Q: What does r2SCAN+rVV10 give for zinc-blende ZnTe(100) with a cubic Fe(100) overlayer, coincidence cell 2 (remark: this method failed a lab check: work of separation)?
A: The ideal work of separation (W_sep) is 1.47 J/m2.

Task: estimate the r2SCAN+rVV10 result for cubic RuS2(100) with a L12 NbRh3(100) overlayer (remark: this method failed a lab check: work of separation).
Answer: ideal work of separation (W_sep) 3.27 J/m2

Task: estimate the r2SCAN+rVV10 result for trigonal MgAl2C2(10-11) with a monoclinic BiVO4(11-1) overlayer.
Answer: ideal work of separation (W_sep) 1.33 J/m2, shortest interfacial contact distance 1.81 Å and dipole potential step across the interface -0.05 eV

Task: estimate the r2SCAN+rVV10 result for chalcopyrite CuInTe2(103) with an AlB2-type YSi2(10-10) overlayer, coincidence cell 3 (remark: this method failed a lab check: work of separation).
Answer: ideal work of separation (W_sep) 1.05 J/m2

Task: estimate the r2SCAN+rVV10 result for rhombohedral NiCl2(0001) with a monoclinic Ni3Sn4(20-1) overlayer (remark: this method failed a lab check: work of separation).
Answer: ideal work of separation (W_sep) 0.33 J/m2

Q: What does r2SCAN+rVV10 give for cubic LaAlO3(110) with a B2 VTc(110) overlayer (remark: this method failed a lab check: work of separation)?
A: The ideal work of separation (W_sep) is 2.17 J/m2.

Task: estimate the r2SCAN+rVV10 result for tetragonal HfO2(001) with a SiO2(001) (P41212) overlayer.
Answer: ideal work of separation (W_sep) 3.06 J/m2, shortest interfacial contact distance 1.64 Å and dipole potential step across the interface 1.27 eV

Q: What does r2SCAN+rVV10 give for cubic ZnS(110) with a cubic CoSi(110) overlayer (remark: this method failed a lab check: work of separation)?
A: The ideal work of separation (W_sep) is 0.90 J/m2.

Q: What does r2SCAN+rVV10 give for rhombohedral Bi2Se3(0001) with a hexagonal Ba4Ta2O9(0001) overlayer?
A: The ideal work of separation (W_sep) is 0.23 J/m2, the shortest interfacial contact distance is 3.30 Å and the dipole potential step across the interface is -1.12 eV.

Task: estimate the r2SCAN+rVV10 result for hexagonal Ti2InN(0001) with a marcasite-type CuSe2(010) overlayer.
Answer: ideal work of separation (W_sep) 4.11 J/m2, shortest interfacial contact distance 2.44 Å and contact potential 0.41 eV

Task: estimate the r2SCAN+rVV10 result for monoclinic SrBi2O4(100) with a rhombohedral RbTmO2(10-14) overlayer.
Answer: ideal work of separation (W_sep) 0.483 J/m2, shortest interfacial contact distance 2.53 Å and dipole potential step across the interface -0.392 eV

Q: What does r2SCAN+rVV10 give for TiSi2-type RuAl2(001) with an orthorhombic RuGa2(001) overlayer?
A: The ideal work of separation (W_sep) is 4.35 J/m2, the shortest interfacial contact distance is 2.56 Å and the dipole potential step across the interface is 0.00904 eV.

Q: What does r2SCAN+rVV10 give for P63/mmc Nb4AlC3(0001) on Pcca BiGaO3(001) (remark: this method failed a lab check: work of separation)?
A: The ideal work of separation (W_sep) is 2.26 J/m2.

Q: What does r2SCAN+rVV10 give for P42/mnm TaO2(110) on Fm-3m PbF2(111) (remark: this method failed a lab check: work of separation)?
A: The ideal work of separation (W_sep) is 1.73 J/m2.

Task: estimate the r2SCAN+rVV10 result for cubic KBr(110) with a rhombohedral RbTmO2(0001) overlayer.
Answer: ideal work of separation (W_sep) 0.142 J/m2, shortest interfacial contact distance 3.50 Å and dipole potential step across the interface -0.451 eV

Task: estimate the r2SCAN+rVV10 result for monoclinic Ga2O3(100) with an orthorhombic BaPdS2(110) overlayer.
Answer: ideal work of separation (W_sep) 0.551 J/m2, shortest interfacial contact distance 2.96 Å and dipole potential step across the interface -0.588 eV

Q: What does r2SCAN+rVV10 give for I-42d AgAlSe2(101) on Pm-3m BaSnO3(110)?
A: The ideal work of separation (W_sep) is 1.48 J/m2, the shortest interfacial contact distance is 1.75 Å and the dipole potential step across the interface is 0.900 eV.

Task: estimate the r2SCAN+rVV10 result for tetragonal MnPd(110) with a rhombohedral Bi(0001) overlayer.
Answer: ideal work of separation (W_sep) 1.37 J/m2, shortest interfacial contact distance 2.91 Å and contact potential -0.13 eV

Task: estimate the r2SCAN+rVV10 result for a Zn(0001)/ZrO2(001) (baddeleyite structure) stack (remark: this method failed a lab check: a work of adhesion's change between two substrates).
Answer: separation work 0.640 J/m2, work of adhesion W_ad (at most 2γ_metal) 0.640 J/m2 and wetting angle 83.8 degrees

Q: What does r2SCAN+rVV10 give for hexagonal AuSn(10-11) with a NaCl-type ErAs(100) overlayer?
A: The ideal work of separation (W_sep) is 1.20 J/m2, the shortest interfacial contact distance is 2.47 Å and the contact potential is -0.509 eV.

Q: What does r2SCAN+rVV10 give for cubic MgSe(100) with a cubic Rb2O(100) overlayer?
A: The ideal work of separation (W_sep) is 0.240 J/m2, the shortest interfacial contact distance is 3.48 Å and the dipole potential step across the interface is -1.15 eV.

Task: estimate the r2SCAN+rVV10 result for a CuZn(110)/Mo2N(100) (anti-anatase structure) stack.
Answer: separation work 2.78 J/m2 and interfacial distance 2.28 Å

Q: What does r2SCAN+rVV10 give for P63/m Ba4Ta2O9(10-10) on Pm-3m CsCl(110)?
A: The ideal work of separation (W_sep) is 0.47 J/m2, the shortest interfacial contact distance is 2.81 Å and the dipole potential step across the interface is 0.12 eV.

Q: What does r2SCAN+rVV10 give for F-43m SiGe(110) on Cmcm Ca3VN3(001)?
A: The ideal work of separation (W_sep) is 1.87 J/m2, the shortest interfacial contact distance is 1.80 Å and the dipole potential step across the interface is 2.20 eV.